| crystal | space group | method | result |
|---|---|---|---|
| Sc₅SiTe₅ | C2/m, #12 | r²SCAN+rVV10 | E_above_hull 33 meV per atom; cohesive energy E_c 4.80 eV per atom; DOS at the Fermi level 0.27 per eV per atom; γ_band 6.9 mJ/(mol K²); ρ 5.14 g/cm^3; formation enthalpy with spin-orbit coupling -1.306 eV per atom |
| AgMg₁₅ | P6̄m2, #187 | r²SCAN | E_above_hull 17 meV per atom; cohesive energy E_c 1.80 eV per atom; DOS at the Fermi level 0.35 per eV per atom; γ_band 13.1 mJ/(mol K²); ρ 2.24 g/cm^3 |